- KFeCl3 (space group Pnma): r2SCAN+U K 3p orbital occupancy per atom 6.0, VBM-referenced center of mass of the occupied K 3p partial DOS -12.28 eV, Fe 3d orbital occupancy per atom 6.2, VBM-referenced center of mass of the occupied Fe 3d partial DOS -3.34 eV, Cl 3p orbital occupancy per atom 5.7, VBM-referenced center of mass of the occupied Cl 3p partial DOS -2.37 eV
- C14H8F12FeP2 (space group C2/c): r2SCAN+rVV10 H 1s orbital occupancy per atom 0.7, VBM-referenced center of mass of the occupied H 1s partial DOS -6.82 eV, F 2p orbital occupancy per atom 5.1, VBM-referenced center of mass of the occupied F 2p partial DOS -7.01 eV